First-principles data

| Crystal | Symmetry | Method | Plasma frequency [eV] | Rms Fermi velocity [×10⁵ m/s] | Resistivity times mean free path [×10⁻¹⁶ Ω m²] | Lowest plasma frequency [eV] | Highest plasma frequency [eV] | Resistivity times mean free path along best axis [×10⁻¹⁶ Ω m²] |
|---|---|---|---|---|---|---|---|---|
| tetragonal Mg$_{4}$Ga$_{2}$Bi intermetallic | No. 119 | r2SCAN | 3.59 | 7.05 | 29.9 | 3.31 | 4.10 | 23.7 |
| monoclinic silver(II,III) oxide | No. 14 | r2SCAN | 1.78 | 2.10 | 35.5 | 1.50 | 2.01 | 29.8 |
| tetragonal CaScIn$_{2}$ intermetallic | No. 123 | r2SCAN | 4.45 | 6.20 | 16.7 | 4.29 | 4.76 | 13.8 |
| orthorhombic FeRh$_{6}$Ir$_{5}$ intermetallic | No. 71 | r2SCAN | 4.09 | 3.00 | 9.77 | 3.65 | 4.40 | 8.56 |
| FeSbTe | Pmn21 | r2SCAN | 0.93 | 2.35 | 155 | 0.65 | 1.12 | 120 |
| YZrSn | P4/nmm | r2SCAN | 2.63 | 3.41 | 25.8 | 1.42 | 3.06 | 19.5 |
| hexagonal barium indium germanide (BaInGe) | No. 194 | r2SCAN | 2.49 | 3.97 | 33.7 | 2.33 | 2.78 | 30.0 |
| Ta2NbW3Mo6 | Immm | r2SCAN | 7.05 | 7.94 | 8.30 | 6.96 | 7.16 | 8.12 |
| tetragonal nickel tin antimonide (Ni$_{9}$Sn$_{2}$Sb) | No. 123 | r2SCAN | 2.52 | 3.12 | 25.3 | 2.22 | 2.65 | 22.7 |
| orthorhombic magnesium ruthenium boride (MgRu$_{3}$B$_{4}$) | No. 63 | r2SCAN | 3.34 | 3.40 | 16.1 | 1.78 | 3.98 | 11.1 |
| Ba3Au4As4 | C2/m | r2SCAN+rVV10 | 1.78 | 4.49 | 78.0 | 1.43 | 1.99 | 61.7 |
| monoclinic platinum iridium sulfide (Pt$_{2}$IrS$_{6}$) | No. 12 | r2SCAN+rVV10 | 1.79 | 2.23 | 39.2 | 1.13 | 2.31 | 24.9 |
| Ti3MnRh2Ga3 | P-62m | r2SCAN | 2.64 | 2.66 | 21.9 | 2.37 | 3.10 | 18.3 |
| tetragonal cobalt(II) phosphide | No. 115 | r2SCAN | 2.87 | 2.34 | 15.1 | 2.65 | 3.27 | 13.6 |
| ScCu6Ga4 | P-6m2 | r2SCAN | 5.52 | 7.12 | 12.4 | 5.23 | 6.07 | 9.76 |
| Sc6As3TeS2 | C2/m | r2SCAN | 3.75 | 5.28 | 19.3 | 3.15 | 4.23 | 16.0 |
| orthorhombic TaMn$_{2}$Co$_{3}$ intermetallic | No. 65 | r2SCAN | 2.49 | 3.06 | 26.8 | 2.40 | 2.60 | 23.9 |
| MgNi5Sb | P4/mmm | r2SCAN | 3.28 | 2.86 | 17.5 | 3.15 | 3.52 | 16.5 |
| triclinic Ge$_{14}$Si$_{15}$P$_{3}$ | No. 1 | r2SCAN | 1.59 | 3.35 | 69.2 | 1.20 | 1.89 | 51.0 |
| monoclinic La$_{3}$Au$_{4}$In$_{7}$ intermetallic | No. 12 | r2SCAN | 3.28 | 5.29 | 25.6 | 2.49 | 3.97 | 17.0 |
| tetragonal Sc$_{2}$Mg$_{2}$Ag$_{2}$AuTl | No. 115 | r2SCAN | 4.52 | 5.58 | 14.6 | 4.15 | 4.69 | 13.6 |
| Ni2ZrTe3 | P21/m | r2SCAN+rVV10 | 2.22 | 2.56 | 28.9 | 1.13 | 3.18 | 14.8 |
| tetragonal ytterbium palladium gold silicide (Yb$_{2}$Pd$_{3}$AuSi$_{4}$) | No. 115 | r2SCAN | 4.18 | 4.37 | 13.5 | 3.90 | 4.31 | 13.2 |
| tetragonal Mn$_{5}$NiRh$_{4}$ intermetallic | No. 123 | r2SCAN | 4.50 | 4.06 | 11.8 | 4.22 | 4.63 | 10.8 |